Computed values

With DFT (r2SCAN), we obtain for orthorhombic BeEuH₄ (Pnma) an absolute value of the nuclear quadrupole coupling constant of beryllium of 0.191 MHz and a highest-frequency Be NQR line of 0.097 MHz. With r2SCAN+rVV10, we obtain for Hg2SnSiAs4 (I-4) an absolute value of the nuclear quadrupole coupling constant of arsenic of 73.1 MHz and a highest-frequency As NQR line of 40.4 MHz. With DFT (r2SCAN), we obtain for Sr2RuPdN (P4/mmm) an absolute value of the nuclear quadrupole coupling constant of ruthenium of 248 MHz, a highest-frequency Ru NQR line of 74.4 MHz, a V_zz at the N nucleus of -5.64 ×10²¹ V/m², an asymmetry parameter η of the N EFG tensor of 0.00, an absolute value of the nuclear quadrupole coupling constant of nitrogen of 2.79 MHz and a highest-frequency N NQR line of 2.09 MHz. With DFT (r2SCAN), we obtain for LaMgCu2 (Pmmn) an absolute value of the nuclear quadrupole coupling constant of magnesium of 7.71 MHz, a highest-frequency Mg NQR line of 2.09 MHz, a V_zz at the Cu nucleus of 4.49 ×10²¹ V/m², an asymmetry parameter η of the Cu EFG tensor of 0.24, an absolute value of the nuclear quadrupole coupling constant of copper of 23.9 MHz and a highest-frequency Cu NQR line of 12.1 MHz. With r2SCAN+rVV10, we obtain for orthorhombic NpMgRbTe₃ (Cmcm) an absolute value of the nuclear quadrupole coupling constant of magnesium of 4.58 MHz and a highest-frequency Mg NQR line of 1.37 MHz. With DFT (r2SCAN), we obtain for orthorhombic PdTaB (Cmcm) an absolute value of the nuclear quadrupole coupling constant of palladium of 19.7 MHz, a highest-frequency Pd NQR line of 5.24 MHz, a V_zz at the B nucleus of 0.09 ×10²¹ V/m², an asymmetry parameter η of the B EFG tensor of 0.26, an absolute value of the nuclear quadrupole coupling constant of boron of 0.089 MHz and a highest-frequency B NQR line of 0.045 MHz. With r2SCAN+rVV10, we obtain for orthorhombic TlAtCl₄ (Fddd) an absolute value of the nuclear quadrupole coupling constant of chlorine of 39.6 MHz and a highest-frequency Cl NQR line of 20.0 MHz. With DFT (r2SCAN), we obtain for tetragonal Ta₂ZrHfSi₂ (I4mm) an absolute value of the nuclear quadrupole coupling constant of zirconium of 31.0 MHz, a highest-frequency Zr NQR line of 9.29 MHz, a V_zz at the Ta nucleus of -6.17 ×10²¹ V/m², an asymmetry parameter η of the Ta EFG tensor of 0.76, an absolute value of the nuclear quadrupole coupling constant of tantalum of 473 MHz and a highest-frequency Ta NQR line of 95.1 MHz.